Simulation summary

Q: What does r²SCAN give for H7 N2 O12 P3 Zn4 [P-1, triclinic]?
A: The N 2p orbital occupancy per atom is 4.3, the N 2p-band center vs. VBM (occupied states) is -6.29 eV, the H 1s orbital occupancy per atom is 0.4 and the H 1s-band center vs. VBM (occupied states) is -6.90 eV.

Q: What does r2SCAN+rVV10 shifted to the HSE06 gap give for ordered Bi2Se2.5S0.5 [C2/m, monoclinic]?
A: The calculated absorption onset relative to the band gap is 0.57 eV, the direct-transition absorption onset at α = 10 × 10⁴ cm⁻¹ is 1.36 eV, the direct optical absorption coefficient α at λ = 589 nm is 43 per μm and the ideal solar conversion efficiency of a 0.5 micron thick PV cell without phonon-assisted absorption is 10.3 %.